Simulation summary

[r2SCAN meta-GGA] RhAg4Zn5 (P4/mmm, no. 123): E_hull = 42 meV atom⁻¹, crystal binding energy relative to isolated atoms = 2.56 eV per atom, DOS at E_F = 0.23 per eV per atom, bare Sommerfeld coefficient = 5.5 mJ/(mol K²), ρ_calc = 9.49 g/cm³